Within r2SCAN meta-GGA, ZrAsTe in #12 is found to have a unit cell volume of 313.9 Å³ and a number of atoms in the cell of 12.

Within r2SCAN meta-GGA, La<sub>3</sub>CuIn<sub>3</sub>Ge<sub>2</sub> in #189 is found to have a unit cell volume of 223.6 Å³ and a number of atoms in the cell of 9.

Within r²SCAN+rVV10, Zn<sub>2</sub>InPS<sub>2</sub> in #29 is found to have a conventional cell volume (Z = 4) of 511.9 Å³.

Within r2SCAN meta-GGA, NiRhBe<sub>6</sub> in #225 is found to have a cell volume of 289.0 Å³ and a number of atoms in the cell of 32.

CaLaRuCu in Amm2 was studied in vdW-DF3-opt1, where its unit cell volume (Z = 2) equals 179.2 Å³.

Within DFT (PBEsol), PtPd<sub>2</sub>NiSi<sub>4</sub> in #99 is found to have a volume of the conventional unit cell (8 atoms) of 107.7 Å³.

Within LAK, AuAgSn<sub>2</sub> in #156 is found to have a unit-cell volume of 304.9 Å³ and a number of formula units Z of 3.

Ba<sub>2</sub>PdNiF<sub>9</sub> in #4 was studied in PBE+U, where its unit cell volume equals 401.4 Å³ and its number of atoms in the cell equals 26.